First-principles data

r2SCAN gives KAlC [P63/mmc] a total magnetic moment of 0.00 μB per formula unit.
WC predicts that CoPd [#166] has a total magnetic moment of 2.14 μB per formula unit.
r2SCAN+D4 predicts that Bi2TeO6 [#14] has a total magnetic moment of 0.00 μB per formula unit.
r2SCAN+rVV10 gives BaIn3AlTe7 [#7] a total magnetic moment of 0.00 μB per formula unit.